{"compound": "L10 CoPd", "method": "WC", "magnetic moment [μB per formula unit]": 2.23}
{"compound": "ZrTaFeAl3", "space_group": "R3m", "method": "LDA", "remark": "another spin order may be lower", "magnetic moment [μB per formula unit]": 1.33}
{"compound": "Cs2ZrF6", "space_group": "Fm-3m", "method": "r2SCAN0", "total magnetic moment [μB per formula unit]": 0.00}
{"compound": "TiMnCo2Ir2Ga2", "space_group": "P-4m2", "method": "r2SCAN", "magnetic moment [μB per formula unit]": 5.18}
{"compound": "Mn3Sn", "space_group": "P6_3/mmc", "method": "B3LYP", "remark": "in its own antiferromagnetic order", "net moment [μB/formula unit]": 0.00}
{"compound": "NiTi2O2(PO4)2", "space_group": "P2_1/c", "method": "r2SCAN+U", "remark": "the magnetic order is undecided", "magnetic moment per formula unit [μB]": 2.00}
{"compound": "LiGeBr3", "space_group": "R-3", "method": "r2SCAN+rVV10", "net moment [μB/formula unit]": 0.00}
{"compound": "L12 PtNi3", "space_group": "Pm-3m", "method": "WC", "magnetic moment [μB per formula unit]": 2.48}